{"formula": "YAlC", "sg": "Cmcm", "xc": "HSE06 with spin–orbit coupling", "undoped carriers of each sign (300 K) [per cm³]": 8.3e+20, "undoped carriers of each sign (600 K) [per cm³]": 8.5e+20, "undoped carriers of each sign (900 K) [per cm³]": 8.8e+20}
{"formula": "Sc3InS6", "sg": "R3", "xc": "r2SCAN with spin–orbit coupling", "undoped carriers of each sign (900 K) [per cm³]": 4.9e+15}
{"formula": "AgScHfS4", "sg": "Imma", "xc": "r2SCAN with spin–orbit coupling", "remark": "The undoped crystal's own electrons and holes change the coefficient by 10 μV/K or more up to 10¹⁸ per cm³ at 900 K, and the second set's often at heavier doping and lower temperature too. Those values hang on the gap, and on giving electrons and holes the same relaxation time. r2SCAN usually makes a gap too narrow. HSE06 gives these bands a gap of 1.55 eV", "undoped carriers of each sign (600 K) [per cm³]": 3.7e+15, "undoped carriers of each sign (900 K) [per cm³]": 2.1e+17}
{"formula": "caesium uranate", "sg": "I4/mmm", "xc": "r2SCAN with spin–orbit coupling", "undoped carriers of each sign (900 K) [per cm³]": 5.1e+16}
{"formula": "Li4Ba3Sn8", "sg": "C2/m", "xc": "HSE06 with spin–orbit coupling", "undoped carriers of each sign (300 K) [per cm³]": 2.4e+20, "undoped carriers of each sign (600 K) [per cm³]": 2.7e+20, "undoped carriers of each sign (900 K) [per cm³]": 3.3e+20}
{"formula": "SrAgScTe3", "sg": "P21/m", "xc": "r2SCAN with spin–orbit coupling", "remark": "The undoped crystal's own electrons and holes change the coefficient by 10 μV/K or more up to 10¹⁸ per cm³ at 600 K and up to 10¹⁹ at 900 K, and the second set's often at heavier doping and lower temperature too. Those values hang on the gap, and on giving electrons and holes the same relaxation time. r2SCAN usually makes a gap too narrow. HSE06 gives these bands a gap of 0.81 eV", "undoped carriers of each sign (300 K) [per cm³]": 2e+15, "undoped carriers of each sign (600 K) [per cm³]": 5e+17, "undoped carriers of each sign (900 K) [per cm³]": 4.4e+18}
{"formula": "BaAgP", "sg": "P63/mmc", "xc": "HSE06 with spin–orbit coupling", "undoped carriers of each sign (600 K) [per cm³]": 3.4e+16, "undoped carriers of each sign (900 K) [per cm³]": 7.9e+17}
{"formula": "Rb2PtC2", "sg": "P-3m1", "xc": "r2SCAN with spin–orbit coupling", "remark": "The undoped crystal's own electrons and holes change the coefficient by 10 μV/K or more up to 10¹⁹ per cm³ at 900 K, and the second set's often at heavier doping and lower temperature too. Those values hang on the gap, and on giving electrons and holes the same relaxation time. r2SCAN usually makes a gap too narrow. HSE06 gives these bands a gap of 1.49 eV", "undoped carriers of each sign (600 K) [per cm³]": 2.7e+16, "undoped carriers of each sign (900 K) [per cm³]": 9.4e+17}
{"formula": "ScB2C2", "sg": "Pbam", "xc": "r2SCAN with spin–orbit coupling", "remark": "The undoped crystal's own electrons and holes change the coefficient by 10 μV/K or more up to 10²¹ per cm³ at 300 K, up to 10²¹ at 600 K and up to 10²¹ at 900 K, and the second set's often at heavier doping and lower temperature too. Those values, of which some even have their sign reversed, hang on the overlap, and on giving electrons and holes the same relaxation time. r2SCAN can close a real gap", "undoped carriers of each sign (300 K) [per cm³]": 6.5e+21, "undoped carriers of each sign (600 K) [per cm³]": 6.5e+21, "undoped carriers of each sign (900 K) [per cm³]": 6.5e+21}
{"formula": "BaBi2O5", "sg": "Cmcm", "xc": "r2SCAN with spin–orbit coupling", "remark": "The undoped crystal's own electrons and holes change the coefficient by 10 μV/K or more up to 10²⁰ per cm³ at 300 K, up to 10²¹ at 600 K and up to 10²¹ at 900 K, and the second set's often at heavier doping and lower temperature too. Those values, of which some even have their sign reversed, hang on the overlap, and on giving electrons and holes the same relaxation time. r2SCAN can close a real gap. HSE06 gives these bands no gap", "undoped carriers of each sign (300 K) [per cm³]": 3.4e+19, "undoped carriers of each sign (600 K) [per cm³]": 1.1e+20, "undoped carriers of each sign (900 K) [per cm³]": 2.4e+20}
{"formula": "BeZnSi2As4", "sg": "I-4", "xc": "HSE06 with spin–orbit coupling", "undoped carriers of each sign (900 K) [per cm³]": 3e+15}
{"formula": "CuNbF6", "sg": "Fm-3m", "xc": "r2SCAN with spin–orbit coupling", "remark": "The undoped crystal's own electrons and holes change the coefficient by 10 μV/K or more up to 10¹⁹ per cm³ at 600 K and up to 10²⁰ at 900 K, and the second set's often at heavier doping and lower temperature too. Those values hang on the gap, and on giving electrons and holes the same relaxation time. r2SCAN usually makes a gap too narrow. HSE06 gives these bands a gap of 1.89 eV", "undoped carriers of each sign (300 K) [per cm³]": 8.5e+15, "undoped carriers of each sign (600 K) [per cm³]": 1.2e+19, "undoped carriers of each sign (900 K) [per cm³]": 1.5e+20}